Simulation summary

formula  symmetry  theory  result
Ti2Mn3Si  P63/mmc, No. 194  r2SCAN  average Bader charge of Ti 1.26 e; average Bader charge of Mn -0.49 e; average Bader charge of Si -1.06 e
ordered Sr3As0.5P1.5  P21/c, No. 14  r2SCAN+rVV10  average Bader charge of Sr 1.40 e; average Bader charge of As -2.08 e; average Bader charge of P -2.10 e
NaLiGe2Br6  C2/c, No. 15  r2SCAN+rVV10  average Bader charge of Na 0.87 e; average Bader charge of Li 0.91 e; average Bader charge of Ge 1.01 e; average Bader charge of Br -0.63 e
AgCo(SO4)2  P-1, No. 2  r2SCAN+U  average Bader charge of Ag 0.82 e; average Bader charge of Co 1.88 e; average Bader charge of S 4.08 e; average Bader charge of O -1.36 e
O3-NaVS2  R-3m  r2SCAN  average Bader charge of Na 0.86 e; average Bader charge of V 1.56 e; average Bader charge of S -1.21 e
Ti3Fe5As4  Pm, No. 6  r2SCAN  average Bader charge of Ti 1.35 e; average Bader charge of Fe 0.24 e; average Bader charge of As -1.31 e
Sc3Ni2CuAl3  P-62m  r2SCAN  average Bader charge of Sc 1.52 e; average Bader charge of Ni -1.90 e; average Bader charge of Cu -2.59 e; average Bader charge of Al 0.61 e
CaYRu2Si2  P4mm, No. 99  r2SCAN  average Bader charge of Ca 1.34 e; average Bader charge of Y 1.62 e; average Bader charge of Ru -1.10 e; average Bader charge of Si -0.38 e
YAg3Ti4O12  Im-3, No. 204  r2SCAN  average Bader charge of Ag 0.93 e; average Bader charge of Y 2.27 e; average Bader charge of Ti 2.35 e; average Bader charge of O -1.20 e
B2 ScRh  Pm-3m  r2SCAN  average Bader charge of Sc 1.57 e; average Bader charge of Rh -1.57 e
Ni3Rh4Si  I4/mmm, No. 139  r2SCAN  average Bader charge of Ni 0.26 e; average Bader charge of Rh -0.41 e; average Bader charge of Si 0.86 e
Sr2NCl  R-3m  r2SCAN  average Bader charge of Sr 1.44 e; average Bader charge of N -2.01 e; average Bader charge of Cl -0.87 e
Na2AgSbI6  R3, No. 146  r2SCAN+rVV10  average Bader charge of Na 0.86 e; average Bader charge of Ag 0.42 e; average Bader charge of Sb 1.04 e; average Bader charge of I -0.53 e
IrCuGa4  I41/amd, No. 141  r2SCAN  average Bader charge of Ir -1.37 e; average Bader charge of Cu -0.51 e; average Bader charge of Ga 0.47 e
Li8CdGa2  R-3m, No. 166  r2SCAN  average Bader charge of Li 0.84 e; average Bader charge of Cd -2.36 e; average Bader charge of Ga -2.18 e
La3RhGa3Si2  P-62m, No. 189  r2SCAN  average Bader charge of La 1.38 e; average Bader charge of Rh -1.11 e; average Bader charge of Ga -0.12 e; average Bader charge of Si -1.32 e
ScTiO3  R-3, No. 148  r2SCAN+U  average Bader charge of Sc 2.07 e; average Bader charge of Ti 2.07 e; average Bader charge of O -1.38 e
tinaksite (K2NaCa2TiSi7O19(OH))  -  r2SCAN  average Bader charge of K 0.90 e; average Bader charge of Na 0.89 e; average Bader charge of Ca 1.63 e; average Bader charge of Ti 2.39 e; average Bader charge of H 0.63 e; average Bader charge of Si 3.33 e
Rb2LiDyBr6  Fm-3m, No. 225  r2SCAN+rVV10  average Bader charge of Rb 0.88 e; average Bader charge of Li 0.91 e; average Bader charge of Dy 2.01 e; average Bader charge of Br -0.78 e
KNaUBr6  P-31c, No. 163  r2SCAN+U  average Bader charge of K 0.87 e; average Bader charge of Na 0.88 e; average Bader charge of U 2.28 e; average Bader charge of Br -0.67 e
Na4Mg3H10  I4/mmm, No. 139  r2SCAN  average Bader charge of Na 0.87 e; average Bader charge of Mg 1.66 e; average Bader charge of H -0.85 e
Cs5PaSe5  C2, No. 5  r2SCAN+rVV10  average Bader charge of Cs 0.77 e; average Bader charge of Pa 2.16 e; average Bader charge of Se -1.20 e
SrP7  P21/c, No. 14  r2SCAN  average Bader charge of Sr 1.50 e; average Bader charge of P -0.21 e
Cs3TiCl6 (cesium hexachlorotitanate(III))  C2/c, No. 15  r2SCAN+U+rVV10  average Bader charge of Cs 0.87 e; average Bader charge of Ti 1.94 e; average Bader charge of Cl -0.76 e
Nb4VMn5  P4/mmm, No. 123  r2SCAN  average Bader charge of Nb 0.65 e; average Bader charge of V 0.57 e; average Bader charge of Mn -0.63 e
KBiP2S7  P21/c, No. 14  r2SCAN+rVV10  average Bader charge of K 0.85 e; average Bader charge of Bi 1.48 e; average Bader charge of P 1.60 e; average Bader charge of S -0.79 e
ε-HfH2  I4/mmm  r2SCAN  average Bader charge of Hf 1.60 e; average Bader charge of H -0.80 e
ThV2O6  C2/m, No. 12  r2SCAN+U  average Bader charge of Th 2.89 e; average Bader charge of V 2.22 e; average Bader charge of O -1.22 e
Cu3Sb  P63/mmc  r2SCAN  average Bader charge of Cu 0.04 e; average Bader charge of Sb -0.13 e
Y7PdBr12  R-3, No. 148  r2SCAN+rVV10  average Bader charge of Y 1.79 e; average Bader charge of Pd -3.16 e; average Bader charge of Br -0.78 e
Na2Ga2Te3Se  C2  r2SCAN+rVV10  average Bader charge of Na 0.85 e; average Bader charge of Ga 0.83 e; average Bader charge of Te -0.79 e; average Bader charge of Se -0.98 e
AlTi2O4  I-4, No. 82  r2SCAN+U  average Bader charge of Al 2.56 e; average Bader charge of Ti 1.81 e; average Bader charge of O -1.55 e